Calculated properties

Formula	Symmetry	Case	Functional	Remark	Result
cadmium zinc oxide (Cd3ZnO4)	Pmn2_1, orthorhombic	Mn substituting for Zn (Mn_Zn), under the most favorable growth conditions for the defect	r²SCAN with HSE06 band edges	further charges may be stable; Its formation energy is below zero at every Fermi level, so either the crystal takes up this defect in bulk, or a competing phase that would limit it isn't listed	formation energy with Fermi level at valence band top (charge +3) -2.98 eV; formation energy with Fermi level at valence band top (charge +2) -2.45 eV; formation energy with Fermi level at valence band top (charge +1) -1.45 eV
AgSO3F	P2_1, monoclinic	C substituting for O (C_O), 2a site, fractional coordinates 0.49, 0.76, 0.25, growth limit where the defect forms most readily	r²SCAN with HSE06 band edges	-	formation energy with Fermi level at valence band top (charge +1) 4.24 eV; formation energy with Fermi level at valence band top (charge 0) 5.21 eV; formation energy with Fermi level at valence band top (charge -1) 7.77 eV; formation energy with Fermi level at valence band top (charge -2) 11.38 eV
yttrium telluride (Y2Te3)	R-3m, rhombohedral	I substituting for Te (I_Te), 6c position, (x, y, z) = (0, 0, 0.22), growth chemical potentials minimizing the defect's E_form	r²SCAN+rVV10 with HSE06 band edges	further charges may be stable	formation energy with Fermi level at valence band top (charge +1) -0.50 eV; formation energy with Fermi level at valence band top (charge 0) 0.98 eV
lithium tantalum oxide (Li7TaO6)	R3, rhombohedral	H in an interstitial position (H_i), under the most favorable growth conditions for the defect	r²SCAN with HSE06 band edges	-	formation energy with Fermi level at valence band top (charge +1) -2.59 eV; formation energy with Fermi level at valence band top (charge 0) 2.63 eV; formation energy with Fermi level at valence band top (charge -1) 6.03 eV
K2Sn(NH2)6	R-3, rhombohedral	Eu substituting for K (Eu_K), in equilibrium with the host's decomposition products	r²SCAN with HSE06 band edges	further charges may be stable	formation energy with Fermi level at valence band top (charge +2) -3.20 eV; formation energy with Fermi level at valence band top (charge +1) -2.30 eV; formation energy with Fermi level at valence band top (charge 0) 1.37 eV
cadmium zinc oxide (CdZnO2)	Pna2_1, orthorhombic	interstitial Zn (Zn_i), under the most favorable growth conditions for the defect	r²SCAN with HSE06 band edges	further charges may be stable	formation energy with Fermi level at valence band top (charge +2) -1.59 eV; formation energy with Fermi level at valence band top (charge 0) 1.52 eV
SI2O6	C2/c	N on O's site, site 8f at 0.22 0.49 0.14, in equilibrium with the phases into which the crystal would decompose	r²SCAN+rVV10 with HSE06 band edges	-	formation energy with Fermi level at valence band top (charge +1) 3.33 eV; formation energy with Fermi level at valence band top (charge 0) 4.04 eV; formation energy with Fermi level at valence band top (charge -1) 5.43 eV
Cu2CdSiTe2Se2	Fmm2	Cu vacancy, in the growth that favours it most	r²SCAN+rVV10 with HSE06 band edges	-	formation energy with Fermi level at valence band top (charge 0) 0.51 eV; formation energy with Fermi level at valence band top (charge -1) 0.55 eV